Task: estimate the r2SCAN shifted to the HSE06 gap result for Sm2O2Te [I4/mmm] (remark: 4f levels left out).
Answer: theoretical E_onset − E_g 0.91 eV, direct absorption onset at α = 10 μm⁻¹ 3.08 eV, α_dir(589 nm) 0.00 per μm and ideal solar cell efficiency for a 0.5 μm thick absorber with direct absorption only 3.2 %

Q: What does r2SCAN+rVV10 give for Sc₄Sb₃Te [Pm3̄m]?
A: The net magnetization is 0.00 μ_B/atom.